DFT results

Pt₄Rh₃Ru₂ in C2/m, No. 12
functional: r2SCAN
dNN(Ru–Ru): 2.62 Å
nearest-neighbour bond length d(Ru–Pt): 2.64 Å
nearest-neighbour bond length d(Ru–Rh): 2.65 Å
nearest-neighbour bond length d(Rh–Pt): 2.69 Å
dNN(Rh–Rh): 2.69 Å

B₄Fr₂O₉Si in C2, No. 5
functional: HSE06
computed minimum direct energy gap: 6.05 eV
computed energy gap including spin-orbit interaction: 6.02 eV
computed minimum direct band gap with spin-orbit coupling: 6.05 eV

C₂O₆SrZn in R3̄, No. 148
functional: MGGAC
computed largest gap near EF: 5.084 eV
computed energy gap between occupied and unoccupied states: 5.084 eV

Mn₂N₈NiSr₈ in C2/m, No. 12
functional: r2SCAN
shear modulus of elasticity: 34.9 GPa
elastic modulus: 88.9 GPa
negative ratio of transverse to axial strain: 0.27
calculated density: 4.57 g/cm3
bulk modulus (K): 63.2 GPa
universal anisotropy index A^U: 0.48

BaF₂ (110) (Fm3̄m)/TiO₂ (110) (P4₂/mnm) interface
functional: r2SCAN+rVV10
interfacial work of separation: 0.55 J/m^2
minimum distance across the interface d_min: 1.87 Å
interface dipole (ID): -1.58 eV

N₅Y₄Zr in I4/m, No. 87
functional: r2SCAN
density of states at the Fermi energy: 0.15 per eV per atom

Hf2Ir3In2 in R-3m
functional: r2SCAN
incompressibility: 169 GPa

CaFeO₅Ta in C2/c, No. 15
functional: r2SCAN+U
hole effective mass along [101]: 1.5 m₀
hole effective mass along a direction 5° from [101̄]: 29 m₀
mh* (∥ b): 31 m₀

Br₆CoTl₄ in Cc, No. 9
functional: r2SCAN+U+rVV10
mean net atomic charge of Tl from Bader analysis: 0.69 e
mean net atomic charge of Co from Bader analysis: 1.06 e
mean net atomic charge of Br from Bader analysis: -0.63 e

Cd(C6H4N5)2·2H2O in P21/c
functional: r2SCAN+rVV10
computed energy gap: 3.6 eV

Ba4NiTa10O30 in C2
functional: r2SCAN+U
spin splitting between the valence band edges: 0.14 eV
energy of the other spin channel's band edge above the conduction band minimum: 0.01 eV

Pb₂Te₆Tl₃U in C2/m, No. 12
functional: r2SCAN+rVV10
electron occupation of the 6d subshell per uranium atom: 2.7
electron occupation of the 5f subshell per uranium atom: 2.9
barycentre of the filled part of the U 5f band referenced to the valence band edge Ev: -0.73 eV
electron occupation of the 5s subshell per tellurium atom: 1.7
barycentre of the filled part of the Te 5s band referenced to the valence band edge Ev: -10.43 eV
electron occupation of the 5p subshell per tellurium atom: 4.3

SrSbF5 in Pbcm
functional: diffusion Monte Carlo on cohesion (with LDA's fixed nodes)
E_coh (DMC): 4.48 eV per atom

MgN₆Zr₅ in C2/m, No. 12, dilute Cu impurity
functional: r2SCAN
remark: it replaces Mg
enthalpy of solution at saturation: 1.28 eV
relaxation volume ΔV_rel: 1.7 Å³ per solute atom

As₂Ga₂NSb in Imm2, No. 44
functional: vdW-DF2
mean density of states in a window of roughly ±0.2 eV centred on EF: 0.337 states/eV per atom

FeSeS in P21/c
functional: DD-r2SCANH with spin-orbit coupling
computed energy gap: 1.5 eV

BaSn2I6 in R-3m
functional: r2SCAN+rVV10
nearest-neighbour bond length d(Sn–I): 3.22 Å
nearest-neighbour bond length d(Ba–I): 3.39 Å

HfO₄Zr in Pc, No. 7, pair made of Ga replacing Hf and Si replacing Hf, modeled as an ordered alloy
functional: PBE0
remark: the host may rearrange around Ga_Hf–Si_Hf(+1)
E(0/+) - E_VBM: 0.98 eV

AlGaS₃ in R3c, No. 161
functional: PBEsol
me*: 0.18 m₀

BeSb₂Sn in I4̄2d, No. 122, p-type carriers
functional: r2SCAN + SOC
remark: The undoped crystal's own electrons and holes change the coefficient by 10 μV/K or more up to 10¹⁹ per cm³ at 300 K, up to 10¹⁹ at 600 K and up to 10²⁰ at 900 K, and the second set's often at heavier doping and lower temperature too. Those values hang on the gap, and on giving electrons and holes the same relaxation time. r2SCAN usually makes a gap too narrow. HSE06 gives these bands a gap of 0.37 eV
maximum PF/τ at 300 K: 4.4 ×10¹⁰ W/(m K² s)
maximum PF/τ at 600 K: 15 ×10¹⁰ W/(m K² s)
maximum PF/τ at 900 K: 32 ×10¹⁰ W/(m K² s)

La₉Mg₅Ni₄ in P4/mmm, No. 123
functional: r2SCAN
plasma frequency: 2.09 eV
root mean square (RMS) electron velocity on the Fermi surface: 2.40 ×10⁵ m/s
ρλ: 29.1 ×10⁻¹⁶ Ω m²
ħω_p,min: 1.76 eV
maximum plasma frequency: 2.62 eV
product of bulk resistivity and mean free path (ρ0λ) along the optimal axis: 19.5 ×10⁻¹⁶ Ω m²

a-Ta-Mg-O (cation ratio Ta:Mg = 72:28)
functional: r2SCAN
remark: a learned potential made the glass
zero-frequency dielectric constant: 17.433

In (101) (I4/mmm)/YPt₃ (100) (Pm3̄m) interface, coincidence cell 4
functional: r2SCAN+rVV10
interfacial work of separation: 3.35 J/m^2
minimum distance across the interface d_min: 2.67 Å
work function difference (In minus YPt₃): -1.44 eV

IrRh₄Ti in Cmmm, No. 65
functional: r2SCAN
cell volume per atom: 14 A^3/atom